First-principles data

r²SCAN predicts that CuRh2Zr3 (#65) has a unit cell volume of 210.4 Å³, a number of atoms in the cell of 12 and a volume per atom of 17.53 Å³.